Calculated properties

Crystal & Space group & Method & Energy separation between the two highest valence bands [eV] \\
\hline
triclinic KAsIF₃ & #2 & r²SCAN & 0.00 \\
Cu2GaAlS4 & I-42m & r²SCAN & 0.00 \\
NaTl2InBr6 & R-3 & r²SCAN+rVV10 & 0.03 \\
rhombohedral PtO₂N₂ & #166 & r²SCAN+rVV10 & 1.13 \\
MgZnTi2O6 & C2/c & r²SCAN & 0.00 \\
NaBaBiZrO6 & F-43m & r²SCAN & 0.00 \\
orthorhombic AcOsH₅ & #63 & r²SCAN & 0.00 \\
Tl3InF6 & Fm-3m & r²SCAN & 2.14 \\
BaCa2WN4 & Pmn21 & r²SCAN & 0.00 \\
HgTc2O8 & P-3m1 & r²SCAN+rVV10 & 0.00 \\
C5H3Ag2N2O5V & P-1 & r²SCAN+rVV10 & 0.02 \\
monoclinic C₅H₅NO₃SZn & #14 & r²SCAN+rVV10 & 0.00 \\
monoclinic C₉H₃Cl₃N₄O₅ & #4 & r²SCAN+rVV10 & 0.00 \\
monoclinic magnesium antimonide & #12 & r²SCAN+rVV10 & 0.15 \\
tetragonal Cs₂RbMg₂Br₇ & #139 & r²SCAN+rVV10 & 0.00 \\
tetragonal Ba₄CaZr₅O₁₅ & #121 & r²SCAN & 0.00 \\
β-hafnium nitride bromide & #166 & r²SCAN+rVV10 & 0.70 \\
triclinic C₄₄H₂₄N₄ & #2 & r²SCAN+rVV10 & 0.27 \\
monoclinic CaPbHgO₄ & #10 & r²SCAN & 0.11 \\
tetragonal LiY₅S₈ & #82 & r²SCAN & 0.00 \\
monoclinic KPb₂LaSe₄ & #10 & r²SCAN+rVV10 & 0.60 \\
Mg4SnGe & R-3m & r²SCAN & 0.00 \\
orthorhombic calcium orthostannate & #74 & r²SCAN & 0.34 \\
monoclinic CsK₂TlCl₄ & #10 & r²SCAN+rVV10 & 0.59 \\